Formula	Symmetry	Method	Remark	Result
Ba4Ni5Si4O20	C2/m	r2SCAN+U	-	total magnetic moment per formula unit 0.00 μB
LaAgBi2	#129	r2SCAN+rVV10	-	total spin moment 0.00 μB/formula unit
manganese aluminum	#221	r2SCAN-L	another spin order may be lower	total magnetic moment 1.92 μB/formula unit
Sr4InGa	#2	r2SCAN	-	total spin moment 0.01 μB per formula unit
PrNiGe	#109	PBE	4f moments left out	total magnetic moment per formula unit 0.00 μB
Pt3CTe	#7	r2SCAN+rVV10	-	total magnetization per formula unit 0.00 μ_B
Pd7Te2	R-3	LDA	-	magnetic moment 0.00 μB per formula unit
Al5Sb4P	#5	r2SCAN+rVV10	-	magnetic moment 0.00 μB per formula unit